Simulation summary

| compound | space group | case | theory | remark | result |
|---|---|---|---|---|---|
| WBaO3F2 | #40 | - | HSE06 | - | magnetization M 0.00 μB/atom |
| orthorhombic Bi2Se3 | Pnma | - | HSE06+SOC | - | thermoelectric power of the undoped crystal at 600 K -367 uV/K; thermoelectric power of the undoped crystal at 900 K -252 uV/K |
| ZnHgS2 | #31 | hydrogen interstitial | r²SCAN with HSE06 band edges | - | charge-state transition level (1+/0) referenced to the VBM 1.48 eV; donor ionization energy (1+/0) 0.01 eV |
| RuLiNaCl6 | #163 | - | r²SCAN | - | Ru 4d electron count per atom (filled states) 6.2; barycentre of the filled part of the Ru 4d band referenced to the valence band edge E_v -3.43 eV; Cl 3p electron count per atom (filled states) 5.4; barycentre of the filled part of the Cl 3p band referenced to the valence band edge E_v -2.71 eV |
| ZrYSr2O6 | #14 | - | r²SCAN | - | rms displacement u_rms of Zr along [100] at T = 298 K 0.085 Å; r.m.s. amplitude of vibration of zirconium parallel to the b axis at 298 K 0.081 Å; rms thermal displacement of Zr atoms parallel to c at 298 K 0.085 Å; rms displacement u_rms of O along [100] at T = 298 K 0.102 Å; r.m.s. amplitude of vibration of oxygen parallel to the b axis at 298 K 0.105 Å; rms thermal displacement of O atoms parallel to c at 298 K 0.111 Å |
| AlTe | P-6m2 | - | HSE06 | - | calculated band gap energy E_g of the free-standing monolayer 2.45 eV |
| Pt5ScGe | #123 | - | r²SCAN | - | Ge quadrupolar coupling constant C_Q (absolute value) 10.1 MHz; highest ν_NQR(Ge) 1.69 MHz |
| CuCoGe | P-62m | - | LDA | doubtful: it includes the strain energy of another functional's geometry | formation enthalpy -0.12 eV per atom |
| RhCo3P | Pm-3m | - | PBEsol+DMFT | - | largest screened d-shell local moment in the paramagnetic phase 0.732 Bohr magnetons; maximum equal-time d-shell moment 1.513 Bohr magnetons; mass enhancement m*/m 2.507 |
| hexagonal perovskite Ru2LaBa3O9 | - | ruthenium-99 Mössbauer spectra | r²SCAN | - | Ru IS vs. Ru metal -0.06 mm/s; electric quadrupole interaction parameter eQV_zz for ruthenium -0.78 mm/s; electric field gradient V_zz at Ru -10.1 ×10²¹ V/m²; EFG asymmetry parameter η at the Ru site 0.07 |
| Pt5As | #12 | - | r²SCAN | - | calculated electronic band gap E_g with SOC included 0.00 eV |
| Ca2PN3 | #64 | - | r²SCAN | - | elastic stiffness C44 58.7 GPa; elastic stiffness C55 90.6 GPa; elastic stiffness C66 42.2 GPa |
| NiCoTiSi | #216 | - | r²SCAN | - | reflectance (λ = 450 nm) 46 %; reflectance (λ = 550 nm) 42 %; reflectance (λ = 633 nm) 38 %; reflectance (λ = 650 nm) 40 % |
| ZrSe2Cl2 | C2/m | - | rVV10 | - | formation enthalpy -1.43 eV per atom |
| La4PtAg2In | R-3m | - | r²SCAN | - | L* 79; CIELAB a* (+ red, − green) -6; CIE b* 8; chroma C* 10 |
| diamond (C) | - | substitutional beryllium dopant adjacent to a substitutional aluminum dopant | r²SCAN | - | binding energy E_b (Al_{C}⁰ + Be_{C}¹⁺ ⇌ (Al_{C}–Be_{C})¹⁺, positive if bound) 4.99 eV; binding energy E_b (Al_{C}⁰ + Be_{C}⁰ ⇌ (Al_{C}–Be_{C})⁰, positive if bound) 4.66 eV; binding energy E_b (Al_{C}¹⁻ + Be_{C}⁰ ⇌ (Al_{C}–Be_{C})¹⁻, positive if bound) 4.31 eV |
| RbTl2Al3F12 | R-3m | - | r²SCAN | - | ΔE(VB1–VB2) 0.00 eV |
| Ga3LaCaS7 | #4 | holmium on the calcium site | r²SCAN with HSE06 band edges | - | emission bandwidth at 300 K for hole capture by a center of charge -1 0.56 eV |
| Rb3ErSc2Se6 | C2/m | - | HSE06 | 4f levels left out | calculated energy gap 2.42 eV |
| NaSrSb | P-62m | - | r²SCAN+rVV10 | - | density 4.09 g/cm^3; energy relative to competing phases -79 meV atom⁻¹; E_coh per atom 2.99 eV per atom |
| RuNiCuAl2 | I4mm | (100) surface, 7.4 Å film | r²SCAN | - | workfunction 4.05 eV |
| YScCr2O6 | R3 | - | r²SCAN+U | - | maximum integrated spin magnetization within an atomic sphere 2.41 Bohr magnetons |
| Co3O3(PO4) | R3m | - | r²SCAN+U and HSE06 | has imaginary modes | electronic dielectric constant 5.09; index of refraction 2.26; birefringence magnitude 0.227; electronic zero-frequency reflectivity R(0) 0.149; optical polarizability 16.9 Å³ per formula unit; highest polar LO phonon frequency 1158 cm⁻¹ |
| MoTiS3Te | #156 | at 4 gigapascals | SCAN+rVV10 | - | density of states N(E) averaged over approximately E_F ± 0.2 eV 0.359 states/eV per atom; near-E_F spin polarization 53.75 %; maximum local spin moment 0.544 Bohr magnetons |
| Co4Fe5 | #139 | (110) surface, 17.8-Å-thick slab | EAM (force field) | - | specific surface energy 1.69 J m⁻² |
| ZrSiO4 | #141 | oxygen vacancy defect adjacent to lanthanum on the zirconium site | PBE0 | - | charge-state transition level (2+/1+) referenced to the VBM 0.51 eV; charge-state transition level (1+/1−) referenced to the VBM 4.07 eV; charge-state transition level (1−/2−) referenced to the VBM 6.63 eV |
| AuRbH4 | #15 | - | r²SCAN | - | calculated energy gap 3.94 eV |
| L10 FeNi | P4/mmm | - | r²SCAN | - | plasma energy ħω_p 7.41 eV; r.m.s. Fermi speed 6.20 ×10⁵ m/s; product of resistivity and mean free path 6.51 ×10⁻¹⁶ Ω m²; smallest principal plasma frequency 7.18 eV; ω_p,max 7.52 eV; resistivity × MFP along the best axis 6.12 ×10⁻¹⁶ Ω m² |
| NaNi(SO4)F·2H2O | #11 | - | r²SCAN+U | - | average on-site IFC (Na) 46 N/m; average on-site IFC (Ni) 234 N/m; average on-site IFC (H) 270 N/m; average on-site IFC (S) 1223 N/m; average on-site IFC (O) 435 N/m; average on-site IFC (F) 122 N/m |
| Mo4Hf2CN5 | #5 | neutral nitrogen vacancy defect (site 2 of 3), 36-atom cell, μ_i = μ_i(pure element) | r²SCAN+SOC | doubtful: it includes the strain energy of another functional's geometry | energy of formation 2.85 eV |
| PdVF6 | P-1 | at 300 K | r²SCAN+U | - | median phonon MFP for thermal transport 26 nm; median group velocity of heat-carrying phonons 2.9 km s⁻¹; median relaxation time of heat-carrying phonons 8.7 ps |
| Bi3Ga3Y10 | #189 | - | r²SCAN | - | average volume per atom 27.8 Å³ per atom |